First-principles data

crystal	space group	theory	result
VMoN2	P4/mmm	GGA-PBEsol	unit cell volume (Z = 1) 37.02 Å³
Cs3Ag2CuF9	C2/m	r²SCAN+U	unit cell volume (Z = 2) 498.6 Å³
Hf2TiSiO8	I-4m2	GGA-PBEsol	unit cell volume (Z = 2) 273.9 Å³; volume per atom 11.41 Å³
Ba2SnPbO6	Fm-3m	GGA-PBEsol	unit cell volume (Z = 4) 592.8 Å³; volume per atom 14.82 Å³
Nb2PtS4Se2	P3m1	HSE06+D3(BJ)	unit cell volume 168.6 Å³; number of formula units Z 1
Cu5FeRh6O13	Pmn2_1	r²SCAN+U	unit cell volume (Z = 2) 586.0 Å³
In3GaO6	R3	GGA-PBE	unit cell volume (hexagonal axes) 369.4 Å³; number of formula units Z 3
CuAl3P2Se2	P-4m2	GGA-PBEsol	unit cell volume (Z = 1) 166.9 Å³; volume per atom 20.86 Å³
SrAgNpTe3	P21/m	r²SCAN+rVV10	unit cell volume (12 atoms) 391.1 Å³; volume per atom 32.59 Å³
Nb3Ga	P4_2/n	GGA-PBEsol	unit cell volume 548.8 Å³; number of formula units Z 8
Pd2ZnAl	Fm-3m	TM	unit cell volume 223.0 Å³; number of atoms in the cell 16
Cs3Na6SbAs2O12	I222	r²SCAN	unit cell volume (Z = 2) 827.5 Å³